{"formula": "YRhPdAu", "sg": "Pmmm", "xc": "r2SCAN", "shear elastic modulus [GPa]": 61.3, "elastic modulus (E) [GPa]": 161, "lateral contraction ratio ν": 0.32, "density [g/cm³]": 11.8, "bulk modulus [GPa]": 147, "universal elastic anisotropy index": 0.43}
{"formula": "BaAgAl2", "sg": "Cmcm", "xc": "r2SCAN", "shear elastic modulus [GPa]": 24.0, "elastic modulus (E) [GPa]": 61.2, "lateral contraction ratio ν": 0.28, "density [g/cm³]": 4.76, "bulk modulus [GPa]": 44.8, "universal elastic anisotropy index": 0.78}
{"formula": "V2W2O11", "sg": "C2/m", "xc": "r2SCAN+U", "shear elastic modulus [GPa]": 59, "elastic modulus (E) [GPa]": 151}
{"formula": "Ba2Zn", "sg": "I4/mmm", "xc": "r2SCAN+rVV10", "shear elastic modulus [GPa]": 9.5, "elastic modulus (E) [GPa]": 23.8, "lateral contraction ratio ν": 0.25, "density [g/cm³]": 4.44, "bulk modulus [GPa]": 15.4, "universal elastic anisotropy index": 0.49}
{"formula": "Fe6GaB2", "sg": "Immm", "xc": "r2SCAN", "shear elastic modulus [GPa]": 85}
{"formula": "CsTbZnSe3", "sg": "Cmcm", "xc": "r2SCAN+rVV10", "shear elastic modulus [GPa]": 19.2, "elastic modulus (E) [GPa]": 47.2, "lateral contraction ratio ν": 0.23, "density [g/cm³]": 5.54, "bulk modulus [GPa]": 27.8, "universal elastic anisotropy index": 1.2, "experimental value": "density = 5.493 g/cm³ (orthorhombic, 153 K, X-ray density from lattice parameters)"}
{"formula": "Ca3Rh4Ga4", "sg": "I-43m", "xc": "r2SCAN", "shear elastic modulus [GPa]": 36.7, "elastic modulus (E) [GPa]": 98.4, "lateral contraction ratio ν": 0.34, "density [g/cm³]": 6.15, "bulk modulus [GPa]": 101, "universal elastic anisotropy index": 0.03}
{"formula": "GeSe2", "sg": "R-3m", "xc": "r2SCAN+rVV10", "shear elastic modulus [GPa]": 23, "elastic modulus (E) [GPa]": 57, "experimental value": "GeSe2 (amorphous): shear modulus = 11 GPa, Young's modulus = 27.5 GPa"}
{"formula": "BaHfSi3O9", "sg": "P-6c2", "xc": "r2SCAN", "shear elastic modulus [GPa]": 53.9, "elastic modulus (E) [GPa]": 139, "lateral contraction ratio ν": 0.29, "density [g/cm³]": 4.54, "bulk modulus [GPa]": 112, "universal elastic anisotropy index": 0.01}
{"formula": "KAgHfTe3", "sg": "P2_1/m", "xc": "r2SCAN", "shear elastic modulus [GPa]": 13, "elastic modulus (E) [GPa]": 34}
{"formula": "Zn2Ti3O8", "sg": "R-3m", "xc": "r2SCAN", "shear elastic modulus [GPa]": 59.8, "elastic modulus (E) [GPa]": 159, "lateral contraction ratio ν": 0.33, "density [g/cm³]": 4.61, "bulk modulus [GPa]": 149, "universal elastic anisotropy index": 2.9, "experimental value": "ZnTi1.5O4 (alloy, spinel, Fd-3m): density = 4.52 g/cm³ (X-ray density)"}
{"formula": "MgMn4Si8O22", "sg": "P1", "xc": "r2SCAN+U", "shear elastic modulus [GPa]": 43.5, "elastic modulus (E) [GPa]": 109, "lateral contraction ratio ν": 0.26, "density [g/cm³]": 3.25, "bulk modulus [GPa]": 71.3, "universal elastic anisotropy index": 0.95}
{"formula": "Fe2Si3", "sg": "P-3m1", "xc": "r2SCAN", "shear elastic modulus [GPa]": 118, "elastic modulus (E) [GPa]": 302}
{"formula": "ZrNiZn5", "sg": "P4/mmm", "xc": "r2SCAN", "shear elastic modulus [GPa]": 55.1, "elastic modulus (E) [GPa]": 142, "lateral contraction ratio ν": 0.28, "density [g/cm³]": 7.28, "bulk modulus [GPa]": 109, "universal elastic anisotropy index": 0.97}
{"formula": "SrLa2Mg9", "sg": "R-3m", "xc": "r2SCAN", "shear elastic modulus [GPa]": 18.6, "elastic modulus (E) [GPa]": 47.2, "lateral contraction ratio ν": 0.27, "density [g/cm³]": 2.87, "bulk modulus [GPa]": 34.0, "universal elastic anisotropy index": 0.18}
{"formula": "TiRuO4", "sg": "I41/a", "xc": "r2SCAN", "shear elastic modulus [GPa]": 104, "elastic modulus (E) [GPa]": 275}
{"formula": "NiGaTe2", "sg": "I-42d", "xc": "r2SCAN+rVV10", "shear elastic modulus [GPa]": 18.0, "elastic modulus (E) [GPa]": 48.9, "lateral contraction ratio ν": 0.36, "density [g/cm³]": 6.20, "bulk modulus [GPa]": 57.7, "universal elastic anisotropy index": 0.65}
{"formula": "γ-UO3", "sg": "I4_1/amd", "xc": "r2SCAN", "shear elastic modulus [GPa]": 40, "elastic modulus (E) [GPa]": 103}
{"formula": "FeOs4Al3", "sg": "P4/mmm", "xc": "r2SCAN", "shear elastic modulus [GPa]": 140, "elastic modulus (E) [GPa]": 356}
{"formula": "RbCr(SO4)2", "sg": "P-3", "xc": "r2SCAN+U", "shear elastic modulus [GPa]": 27.6, "elastic modulus (E) [GPa]": 63.9, "lateral contraction ratio ν": 0.16, "density [g/cm³]": 3.27, "bulk modulus [GPa]": 28.8, "universal elastic anisotropy index": 1.1}
{"formula": "Ag5Cl5F2", "sg": "C2/m", "xc": "r2SCAN", "shear elastic modulus [GPa]": 8.7, "elastic modulus (E) [GPa]": 23.9, "lateral contraction ratio ν": 0.37, "density [g/cm³]": 5.05, "bulk modulus [GPa]": 24.5, "universal elastic anisotropy index": 2.8}
{"formula": "GdYCu2O4", "sg": "P-3m1", "xc": "r2SCAN", "shear elastic modulus [GPa]": 34.1, "elastic modulus (E) [GPa]": 93.7, "lateral contraction ratio ν": 0.38, "density [g/cm³]": 5.80, "bulk modulus [GPa]": 122, "universal elastic anisotropy index": 3.7}
{"formula": "Sc4Mg5In", "sg": "C2/m", "xc": "r2SCAN", "shear elastic modulus [GPa]": 32.2, "elastic modulus (E) [GPa]": 80.2, "lateral contraction ratio ν": 0.25, "density [g/cm³]": 3.04, "bulk modulus [GPa]": 52.7, "universal elastic anisotropy index": 3.8}
{"formula": "Sm3Mg2In", "sg": "P4/mmm", "xc": "r2SCAN", "shear elastic modulus [GPa]": 23, "elastic modulus (E) [GPa]": 58}
{"formula": "MoRu5Si4", "sg": "P4/mmm", "xc": "r2SCAN", "shear elastic modulus [GPa]": 123, "elastic modulus (E) [GPa]": 324, "lateral contraction ratio ν": 0.31, "density [g/cm³]": 9.28, "bulk modulus [GPa]": 286, "universal elastic anisotropy index": 0.55}
{"formula": "RbOH", "sg": "P21/m", "xc": "r2SCAN", "shear elastic modulus [GPa]": 9.5, "elastic modulus (E) [GPa]": 24.6, "lateral contraction ratio ν": 0.30, "density [g/cm³]": 3.38, "bulk modulus [GPa]": 20.1, "universal elastic anisotropy index": 2.5, "experimental value": "density = 3.203 g/cm³ (284 K)"}
{"formula": "Au8In2Ge", "sg": "Immm", "xc": "r2SCAN", "shear elastic modulus [GPa]": 14.2, "elastic modulus (E) [GPa]": 40.9, "lateral contraction ratio ν": 0.44, "density [g/cm³]": 14.9, "bulk modulus [GPa]": 114, "universal elastic anisotropy index": 1.9}
{"formula": "NdP3O9·3H2O", "sg": "P-6", "xc": "r2SCAN", "shear elastic modulus [GPa]": 21.6, "elastic modulus (E) [GPa]": 56.0, "lateral contraction ratio ν": 0.29, "density [g/cm³]": 3.08, "bulk modulus [GPa]": 38.1, "universal elastic anisotropy index": 1.8}
{"formula": "Sr2Mg3Si4", "sg": "C2/m", "xc": "r2SCAN", "shear elastic modulus [GPa]": 39.8, "elastic modulus (E) [GPa]": 96.4, "lateral contraction ratio ν": 0.21, "density [g/cm³]": 2.93, "bulk modulus [GPa]": 55.6, "universal elastic anisotropy index": 0.06}
{"formula": "NiCoO2", "sg": "R-3m", "xc": "r2SCAN", "shear elastic modulus [GPa]": 83, "elastic modulus (E) [GPa]": 220}
{"formula": "Sr6P3N", "sg": "R-3", "xc": "r2SCAN+rVV10", "shear elastic modulus [GPa]": 13.3, "elastic modulus (E) [GPa]": 35.4, "lateral contraction ratio ν": 0.33, "density [g/cm³]": 3.37, "bulk modulus [GPa]": 31.5, "universal elastic anisotropy index": 2.3}
{"formula": "Y2Hf7N10", "sg": "C2/m", "xc": "r2SCAN", "shear elastic modulus [GPa]": 117, "elastic modulus (E) [GPa]": 291}